## rhombohedral MgInAlO4 (R3m, rhombohedral), +2% uniaxial strain along [0001]
DFT (PBEsol) results
softest optical mode frequency at q = 0 (negative if unstable): 115.3 cm^-1
κ_l,avg (300 K): 24.21 W/m·K
κ_lat ⊥ c at 300 K: 28.04 W/m·K
lattice thermal conductivity in the c direction at 300 K: 16.56 W/m·K
mean phonon thermal conductivity κ_ph at 300 K, excluding phonon-isotope scattering: 24.38 W/m·K